Computed values

[r2SCAN meta-GGA] BaBS3 (112) [#1]: E_surf = 0.25 J/m²
[HSE12] Cd3HgS2Se2 (11-20) [#160], 6.3 Å slab (remark: doubtful: it includes the strain energy of another functional's geometry): E_surf = 0.34 J/m²
[r2SCAN meta-GGA] Y2In2Te3Se (0001) [#160]: E_surf = 0.14 J/m²
[r2SCAN meta-GGA] Ca3Ni2In3 [P-62m], (0001) surface, no spin: E_surf = 0.88 J/m²
[r²SCAN+rVV10] BiOS (112) [#139], terminated by Bi over S: E_surf = 0.65 J/m²
[GGA-PBEsol] UCoP2 (100) [#129], 3.6 Å slab: E_surf = 1.71 J/m²
[r2SCAN meta-GGA] SrCa2Ti2O7 [I4/mmm], (101) surface: E_surf = 1.14 J/m²
[r2SCAN meta-GGA] CoInTiS3 (001) [#11], terminated by S over TiS: E_surf = 0.32 J/m²
[r2SCAN meta-GGA] BaYSi4N7 (11-20) [#186]: E_surf = 1.80 J/m²
[r2SCAN meta-GGA] Sc5Rh2In4 (041) [#55]: E_surf = 1.32 J/m²
[r2SCAN meta-GGA] half-Heusler ScNiBi (110), spin-restricted: E_surf = 1.28 J/m²
[r2SCAN meta-GGA] YIrGa [Pnma], (100) surface, ending in Y over Ga: E_surf = 1.46 J/m²
[r2SCAN meta-GGA] IrPt3Si2 [I-42d], (103) surface: E_surf = 2.15 J/m²
[r2SCAN meta-GGA] LaGaTiO5 (110) [#15], terminated by O over LaGaO: E_surf = 1.16 J/m²
[r2SCAN meta-GGA] Hf2Hg [I4/mmm], (001) surface: E_surf = 1.52 J/m²
[r2SCAN meta-GGA] LaGeH (211) [#62]: E_surf = 0.98 J/m²
[r²SCAN+U] LiNi3AlO5 [C2/m], (151) surface: E_surf = 1.06 J/m²
[r2SCAN meta-GGA] Sn2Ge [C2/m], (310) surface: E_surf = 0.80 J/m²
[r2SCAN meta-GGA] Ac2Rh3PdGe4 (102) [#115]: E_surf = 0.97 J/m²
[r2SCAN meta-GGA] Mg2Pd2Ga [Immm], (112) surface: E_surf = 1.06 J/m²
[r2SCAN meta-GGA] RuIr2ZnGa2Ge2 [Pnna], (012) surface (remark: perhaps lowered by a distortion): E_surf = 1.73 J/m²
[r2SCAN meta-GGA] Zr2CO (10-14) [#166]: E_surf = 1.69 J/m²
[r²SCAN+rVV10] Cd5OS4 (102) [#4]: E_surf = 0.59 J/m²
[r2SCAN meta-GGA] Y2Pt6Al [C2/m], (110) surface, ending in Pt over Y: E_surf = 1.83 J/m²
[r2SCAN meta-GGA] Th2Mn2Co15 (01-11) [#166]: E_surf = 2.18 J/m²
[HSE06 hybrid DFT] Hf2TiN3 (100) [#11], 5.4 Å slab (remark: doubtful: it includes the strain energy of another functional's geometry): E_surf = 2.62 J/m²
[r²SCAN+D3(BJ)-ATM] GaAlAsSb (100) [#25], 10.5 Å slab: E_surf = 0.77 J/m²
[r²SCAN+rVV10] OsAlSb (100) [#64]: E_surf = 1.14 J/m²
[HISS] EuGa (001) [#12], 10.5 Å slab (remark: doubtful: it includes the strain energy of another functional's geometry): E_surf = 0.48 J/m²
[r2SCAN meta-GGA] Y2PdGa (001) [#11], terminated by Y over Ga: E_surf = 1.26 J/m²
[PET-OMat-S (machine-learned potential)] TiSe (110) [#62], 6.0 Å slab: E_surf = 0.95 J/m²
[GGA-PBEsol] MoCrRu4ZnAl [P4/mmm], (100) surface: E_surf = 2.65 J/m²